[hybrid DFT (HSE06)] Na2HgGaF8 (Cmmm): calculated bandgap = 1.90 eV